{"compound": "monoclinic In₂UBr₄F₂", "space_group": "No. 12", "method": "r2SCAN+rVV10", "total magnetic moment [μB/formula unit]": 2.00}
{"compound": "orthorhombic Ti₂O₃F₂", "space_group": "No. 65", "method": "r2SCAN+U+rVV10", "total magnetic moment [μB/formula unit]": 0.00}